Simulation summary

Cu3 N1 S4 in I-42m by PET-OMat-S (machine-learned potential) → volume of the conventional unit cell 254.3 Å³, number of formula units Z 2
Te2 W1 in C2/m by r2SCAN+rVV10 → cell volume V 316.8 Å³, number of formula units Z 4
K2 Mg2 P1 Sb1 in P4mm by PET-MAD-S 1.6 (machine-learned potential) → volume of the unit cell 169.3 Å³, number of formula units Z 1, volume per atom 28.22 Å³
CdI2-type SnSe2 by r2SCAN+D3 → unit cell volume (3 atoms) 78.87 Å³
Mn1 Mo4 Ni2 Pt1 in P4/mmm by r2SCAN → unit cell volume 108.0 Å³, number of formula units Z 1
ordered Rb0.5Li0.5O in Pnma by r2SCAN → cell volume (16 atoms) 226.4 Å³
In1 Ru2 Ta1 in Fm-3m by PBEsol → unit cell volume 250.0 Å³, number of formula units Z 4
C2 Ta1 Ti1 in P4/mmm by SevenNet-l3i5 (machine-learned potential) → cell volume V (Z = 1) 43.06 Å³